1. Rh₃CaGe₇ (#167): r2SCAN bare Drude plasma energy 2.76 eV, minimum Drude plasma frequency over polarization directions 2.16 eV, ħω of the lowest plasmon 17.63 eV, solar absorptance of an opaque sample 46 %, visible transmittance T_vis at a film thickness of 10 nm 19 %, bandwidth of hyperbolic dispersion 0.00 eV